DFT results

1. Cr2 Li3 Se6 Ti1 [C2/m]: HSE06 calculated band gap 1.46 eV
2. Al1 As4 Ga1 In4 Sb2 [P1]: r²SCAN calculated band gap 0.17 eV
3. GeSnSe2 [C2/m]: rev-vdW-DF2 calculated band gap 0.00 eV
4. PdAgSn6 [R-3]: r2SCAN+rVV10 calculated band gap 0.00 eV